We ran G0W0 from r2SCAN on MnSn2O6 [P42/mnm, tetragonal] (start: r²SCAN) and found that its band gap by G0W0 from r2SCAN is 2.96 eV, its least direct gap within one spin by G0W0 from r2SCAN is 2.99 eV, its splitting of the conduction edge between the spins by G0W0 from r2SCAN is 0.30 eV and its splitting of the valence edge between the spins by G0W0 from r2SCAN is 0.03 eV.